DFT results

compound	symmetry	theory	remark	result
P63/mmc Tm(0001) on Immm Rb2PtS2(011)	-	r2SCAN+rVV10 with HSE06 band edges	this method failed a lab check: a barrier's change between two metals on one substrate; 4f levels left out	Schottky barrier Φ_n 0.33 eV; Schottky barrier Φ_p 2.08 eV
monoclinic CsGa₃S₅	P2₁/c	r2SCAN+rVV10	-	phonon contribution to the Helmholtz free energy (T = 50 K) 38 meV atom⁻¹; phonon contribution to the Helmholtz free energy (T = 100 K) 33 meV atom⁻¹; phonon contribution to the Helmholtz free energy (T = 200 K) 14 meV atom⁻¹; phonon contribution to the Helmholtz free energy (T = 298 K) -15 meV atom⁻¹; phonon contribution to the Helmholtz free energy (T = 600 K) -144 meV atom⁻¹; phonon contribution to the Helmholtz free energy (T = 1000 K) -375 meV atom⁻¹